Calculated properties

HSE06 with spin–orbit coupling run on CuS2F [#20], hole transport finished: thermoelectric power (TEP) at 300 K with doping of 1e+18 per cubic centimetre = -2 uV/K, thermoelectric power (TEP) at 300 K with doping of 1e+19 per cubic centimetre = -1 uV/K, thermoelectric power (TEP) at 300 K with doping of 1e+20 per cubic centimetre = -1 uV/K, thermoelectric power (TEP) at 300 K with doping of 1e+21 per cubic centimetre = 6 uV/K